Calculated properties

r²SCAN+rVV10 predicts that SnCa2GeTe4 (P2/m, no. 10) has a hole effective mass along b of 0.35 m₀, a valence-band hole effective mass at an angle of 14° to the reciprocal axis a* of 0.38 m₀ and a hole effective mass at 14 degrees from the crystallographic c direction of 0.52 m₀.
r²SCAN+rVV10 gives CoMnSe3 (Pmn21) (remark: the magnetic order is undecided) a magnetization M of 0.0 μ_B/atom.
PBEsol predicts that Hg3Zn4Te7 (I-4m2) has a computed E_g of 0.2 eV.
r²SCAN gives TiIrZn2 (P21/m) a Ti-site V_zz of 3.18 ×10²¹ V/m², an EFG asymmetry (Ti) of 0.91, a size of the Ti NMR quadrupolar coupling C_Q of 19.0 MHz and a highest nuclear quadrupole resonance frequency of titanium of 3.71 MHz.
r²SCAN with HSE06 band edges gives v_Bi in alpha-TaBiO4 a no-phonon line energy for electron trapping by the defect in charge state +1 of 3.13 eV, an E_rel (e⁻ capture at q = +1) of 1.68 eV, a mean phonon energy E_ph for capture of an electron by the +1 charge state of 89 meV, a configuration-coordinate crossing-point barrier for electron capture by the +1 charge state of 0.32 eV, a luminescence peak if a centre of charge +1 captures an electron radiatively of 1.46 eV and a PL band width W(300 K) for electron capture by the +1 state of 0.94 eV.
BEEF-vdW predicts that AlFeLa2O6 (R-3, no. 148) (remark: not the ground state) has a computed maximum gap around the Fermi energy of 0.664 eV and a computed highest occupied to lowest unoccupied eigenvalue gap of 0.664 eV.
r²SCAN gives SnSc4Ge2 (I-42d, no. 122) a density of states at the Fermi level of 0.16 per eV per atom.
r²SCAN+rVV10 predicts that Fd-3m ZnGa2O4(111) on R-3c InF3(01-12) has a work of separation of 1.70 J m⁻², a minimum atom–atom distance between film and substrate of 1.89 Å and an interfacial dipole shift of -0.31 eV.
r²SCAN gives Pt2Pd3Ba8 (C2/m, no. 12) a ΔE_f of -0.6 eV atom⁻¹.
r²SCAN predicts that AlCoMn (I4mm, no. 107) has a cell volume per atom of 13 A^3/atom.
r²SCAN predicts that V2Sr2O7 (Cmc21, no. 36) has an energy above the hull (EAH) of 92 meV atom⁻¹, a cohesive energy of 5.93 eV atom⁻¹ and a D_calc of 4.65 g/cm3.
r²SCAN with HSE06 band edges predicts that Li_Ca in CuCaN (P42/mmc, no. 131) (under the most favorable growth conditions for the defect) has an E_form (E_F at midgap) of 1.90 eV.